Computed values

Q: What does DFT-r2SCAN give for the (100) surface of SnMgRb₂O₄ [#82]?
A: The adsorption energy of whole H2 in r2SCAN is -0.12 eV.

Task: estimate the DFT-r2SCAN result for the (103) surface of Cu₂DyGe₂ [#139].
Answer: adsorption energy of whole H2 in r2SCAN -0.19 eV

Task: estimate the DFT-r2SCAN result for the (001) surface of Ti5N4 [I4/m].
Answer: adsorption energy of whole H2 in r2SCAN -0.16 eV

Task: estimate the DFT-r2SCAN result for the (112̄1) surface of Ta₂N (ditantalum nitride) [#162].
Answer: adsorption energy of whole H2 in r2SCAN -0.61 eV